With r2SCAN, we obtain for Cu6Ga2Al (C2/m) a ΔE<sub>hull</sub> of 60 meV/atom, a cohesive energy of 3.73 eV per atom, a N(E<sub>F</sub>) of 0.22 per eV per atom, a Sommerfeld constant without mass enhancement of 4.77 mJ/(mol K²) and a crystallographic density D<sub>x</sub> of 8.10 g/cm3.
Calculations on CoIrScSn (#216) with r2SCAN yield a ΔE<sub>hull</sub> of 42 meV/atom, a cohesive energy of 5.39 eV per atom, a N(E<sub>F</sub>) of 0.27 per eV per atom, a Sommerfeld constant without mass enhancement of 2.52 mJ/(mol K²), a crystallographic density D<sub>x</sub> of 10.73 g/cm3 and a heat of formation with spin-orbit effects included of -0.591 eV per atom.
Calculations on Si<sub>4</sub>Zn<sub>4</sub>Zr<sub>5</sub> (#87) with r2SCAN yield a ΔE<sub>hull</sub> of 82 meV/atom, a cohesive energy of 4.72 eV per atom, a N(E<sub>F</sub>) of 0.32 per eV per atom, a Sommerfeld constant without mass enhancement of 9.9 mJ/(mol K²) and a crystallographic density D<sub>x</sub> of 6.25 g/cm3.
Calculations on Gd2YTe4 (P2/m) with r2SCAN+rVV10 yield a ΔE<sub>hull</sub> of 0.0 meV/atom, a cohesive energy of 4.94 eV per atom, a N(E<sub>F</sub>) of 0.26 per eV per atom, a Sommerfeld constant without mass enhancement of 4.34 mJ/(mol K²), a crystallographic density D<sub>x</sub> of 6.57 g/cm3 and a heat of formation with spin-orbit effects included of -1.652 eV per atom.
Calculations on CoNb<sub>2</sub>S<sub>4</sub> (#58) with r2SCAN yield a ΔE<sub>hull</sub> of 0.0 meV/atom, a cohesive energy of 5.35 eV per atom, a N(E<sub>F</sub>) of 0.19 per eV per atom, a Sommerfeld constant without mass enhancement of 3.15 mJ/(mol K²) and a crystallographic density D<sub>x</sub> of 5.30 g/cm3.
With r2SCAN, we obtain for FeNi<sub>2</sub>Se<sub>4</sub> (#12) a ΔE<sub>hull</sub> of 48 meV/atom, a cohesive energy of 3.78 eV per atom, a N(E<sub>F</sub>) of 0.44 per eV per atom, a Sommerfeld constant without mass enhancement of 7.28 mJ/(mol K²) and a crystallographic density D<sub>x</sub> of 6.50 g/cm3.
Calculations on InRh<sub>5</sub>Ta<sub>4</sub> (#123) with r2SCAN yield a ΔE<sub>hull</sub> of 30 meV/atom, a cohesive energy of 6.65 eV per atom, a N(E<sub>F</sub>) of 0.67 per eV per atom, a Sommerfeld constant without mass enhancement of 15.7 mJ/(mol K²), a crystallographic density D<sub>x</sub> of 14.23 g/cm3 and a heat of formation with spin-orbit effects included of -0.508 eV per atom.
Calculations on Au<sub>2</sub>Cu<sub>5</sub>Rh (#139) with r2SCAN yield a ΔE<sub>hull</sub> of 30 meV/atom, a cohesive energy of 3.98 eV per atom, a N(E<sub>F</sub>) of 0.26 per eV per atom, a Sommerfeld constant without mass enhancement of 4.88 mJ/(mol K²), a crystallographic density D<sub>x</sub> of 12.67 g/cm3 and a heat of formation with spin-orbit effects included of -0.016 eV per atom.
Calculations on Rh5Zn2InB2 (P4/mbm) with r2SCAN yield a ΔE<sub>hull</sub> of 83 meV/atom, a cohesive energy of 4.90 eV per atom, a N(E<sub>F</sub>) of 0.26 per eV per atom, a Sommerfeld constant without mass enhancement of 6.2 mJ/(mol K²) and a crystallographic density D<sub>x</sub> of 9.90 g/cm3.
Calculations on Ba<sub>3</sub>Ga<sub>2</sub>Pt (#15) with r2SCAN yield a ΔE<sub>hull</sub> of 29 meV/atom, a cohesive energy of 3.54 eV per atom, a N(E<sub>F</sub>) of 0.44 per eV per atom, a Sommerfeld constant without mass enhancement of 6.24 mJ/(mol K²), a crystallographic density D<sub>x</sub> of 6.21 g/cm3 and a heat of formation with spin-orbit effects included of -0.614 eV per atom.
With r2SCAN+U, we obtain for AmCo<sub>2</sub>O<sub>8</sub>Sr<sub>3</sub> (#1) a ΔE<sub>hull</sub> of 69 meV/atom, a N(E<sub>F</sub>) of 0.03 per eV per atom, a Sommerfeld constant without mass enhancement of 1.1 mJ/(mol K²), a crystallographic density D<sub>x</sub> of 6.84 g/cm3 and a heat of formation with spin-orbit effects included of -2.457 eV per atom.
With r2SCAN, we obtain for Sr2Pd3GaSi4 (P-4m2) a ΔE<sub>hull</sub> of 20 meV/atom, a cohesive energy of 4.39 eV per atom, a N(E<sub>F</sub>) of 0.35 per eV per atom, a Sommerfeld constant without mass enhancement of 8.2 mJ/(mol K²) and a crystallographic density D<sub>x</sub> of 6.03 g/cm3.
With r2SCAN, we obtain for Au<sub>4</sub>MgY<sub>5</sub> (#123) a ΔE<sub>hull</sub> of 62 meV/atom, a cohesive energy of 4.36 eV per atom, a N(E<sub>F</sub>) of 0.62 per eV per atom, a Sommerfeld constant without mass enhancement of 14.7 mJ/(mol K²), a crystallographic density D<sub>x</sub> of 8.70 g/cm3 and a heat of formation with spin-orbit effects included of -0.778 eV per atom.
Calculations on CrCuFr<sub>2</sub>Se<sub>4</sub> (#70) with r2SCAN+rVV10 yield a ΔE<sub>hull</sub> of 40 meV/atom, a N(E<sub>F</sub>) of 0.56 per eV per atom, a Sommerfeld constant without mass enhancement of 10.48 mJ/(mol K²), a crystallographic density D<sub>x</sub> of 5.65 g/cm3 and a heat of formation with spin-orbit effects included of -0.859 eV per atom.
Calculations on Pd<sub>3</sub>Pt (#25) with r2SCAN yield a ΔE<sub>hull</sub> of 42 meV/atom, a cohesive energy of 4.48 eV per atom, a N(E<sub>F</sub>) of 1.45 per eV per atom, a Sommerfeld constant without mass enhancement of 13.68 mJ/(mol K²), a crystallographic density D<sub>x</sub> of 14.14 g/cm3 and a heat of formation with spin-orbit effects included of 0.010 eV per atom.
Calculations on Lu<sub>3</sub>Os (#62) with r2SCAN yield a ΔE<sub>hull</sub> of 0.0 meV/atom, a cohesive energy of 5.59 eV per atom, a N(E<sub>F</sub>) of 0.62 per eV per atom, a Sommerfeld constant without mass enhancement of 5.80 mJ/(mol K²), a crystallographic density D<sub>x</sub> of 12.2 g/cm3 and a heat of formation with spin-orbit effects included of -0.310 eV per atom.
Calculations on ZrRh4Zn2Ga (P4/mmm) with r2SCAN yield a ΔE<sub>hull</sub> of 0.0 meV/atom, a cohesive energy of 4.94 eV per atom, a N(E<sub>F</sub>) of 0.23 per eV per atom, a Sommerfeld constant without mass enhancement of 4.24 mJ/(mol K²) and a crystallographic density D<sub>x</sub> of 10.2 g/cm3.
Calculations on BaCu6P2 (P4/mmm) with r2SCAN yield a ΔE<sub>hull</sub> of 2 meV/atom, a cohesive energy of 3.95 eV per atom, a N(E<sub>F</sub>) of 0.29 per eV per atom, a Sommerfeld constant without mass enhancement of 6.12 mJ/(mol K²) and a crystallographic density D<sub>x</sub> of 6.69 g/cm3.
With r2SCAN, we obtain for CSbTa<sub>3</sub> (#63) a ΔE<sub>hull</sub> of 192 meV/atom, a cohesive energy of 7.11 eV per atom, a N(E<sub>F</sub>) of 0.42 per eV per atom, a Sommerfeld constant without mass enhancement of 4.95 mJ/(mol K²), a crystallographic density D<sub>x</sub> of 13.87 g/cm3 and a heat of formation with spin-orbit effects included of -0.311 eV per atom.
With r2SCAN, we obtain for CrCuO<sub>6</sub>Ru (#163) a ΔE<sub>hull</sub> of 133 meV/atom, a cohesive energy of 4.64 eV per atom, a N(E<sub>F</sub>) of 0.26 per eV per atom, a Sommerfeld constant without mass enhancement of 5.40 mJ/(mol K²) and a crystallographic density D<sub>x</sub> of 5.80 g/cm3.
With r2SCAN, we obtain for Co<sub>4</sub>La<sub>3</sub>P<sub>4</sub> (#71) a ΔE<sub>hull</sub> of 147 meV/atom, a cohesive energy of 5.00 eV per atom, a N(E<sub>F</sub>) of 0.73 per eV per atom, a Sommerfeld constant without mass enhancement of 18.8 mJ/(mol K²) and a crystallographic density D<sub>x</sub> of 6.85 g/cm3.
With r2SCAN, we obtain for Al<sub>7</sub>CuSr<sub>2</sub> (#115) a ΔE<sub>hull</sub> of 43 meV/atom, a cohesive energy of 3.51 eV per atom, a N(E<sub>F</sub>) of 0.26 per eV per atom, a Sommerfeld constant without mass enhancement of 6.2 mJ/(mol K²) and a crystallographic density D<sub>x</sub> of 3.33 g/cm3.
With r2SCAN, we obtain for FeRuRhGe (F-43m) a ΔE<sub>hull</sub> of 2 meV/atom, a cohesive energy of 5.39 eV per atom, a N(E<sub>F</sub>) of 0.49 per eV per atom, a Sommerfeld constant without mass enhancement of 4.64 mJ/(mol K²) and a crystallographic density D<sub>x</sub> of 10.31 g/cm3.
With r2SCAN+rVV10, we obtain for NdScSb (I4/mmm) a ΔE<sub>hull</sub> of 0.0 meV/atom, a N(E<sub>F</sub>) of 0.88 per eV per atom, a Sommerfeld constant without mass enhancement of 6.24 mJ/(mol K²), a crystallographic density D<sub>x</sub> of 6.32 g/cm3, a total magnetization excluding 4f moments of 0.00 μB per formula unit and a heat of formation with spin-orbit effects included of -1.032 eV per atom.